Simulation summary

formula  space group  functional  permittivity at 633 nm (ε1)  permittivity at 633 nm (ε2)
La2Pd4AuSb3  P-4m2  r2SCAN meta-GGA  3.3  15
GaBi2  P6/mmm  r2SCAN+rVV10  -22  14
As<sub>3</sub>BiTe<sub>4</sub>Y<sub>8</sub>  No. 166  r2SCAN+rVV10  6.1  5.1
Fe<sub>5</sub>Rh  No. 65  r2SCAN meta-GGA  -3.9  23
AgPd<sub>3</sub>Zr<sub>8</sub>  No. 123  r2SCAN meta-GGA  -5.8  29
Sc3Rh4  R-3  r2SCAN meta-GGA  -5.3  17
SrZn3Ga2  C2/m  r2SCAN meta-GGA  -2.5  24
ordered PdIn<sub>0.75</sub>Al<sub>0.25</sub>  No. 146  r2SCAN meta-GGA  -4.8  22
FeMn<sub>3</sub>Mo<sub>2</sub>  No. 194  r2SCAN meta-GGA  5.6  39
Ag<sub>4</sub>Ca<sub>2</sub>Mg<sub>3</sub>  No. 64  r2SCAN meta-GGA  -17  7.1
Fe<sub>5</sub>Ir  No. 65  r2SCAN meta-GGA  -2.5  23
Au<sub>7</sub>La<sub>3</sub>Si<sub>4</sub>  No. 12  r2SCAN meta-GGA  -0.49  22
YNi2Al  R-3m  r2SCAN meta-GGA  -5.8  16
Ca<sub>6</sub>InO<sub>8</sub>  No. 225  r2SCAN meta-GGA  3.6  0.40
AgRuScZr  No. 99  r2SCAN meta-GGA  1.4  16
Ba3Bi2F  Cmcm  r2SCAN+rVV10  9.7  4.4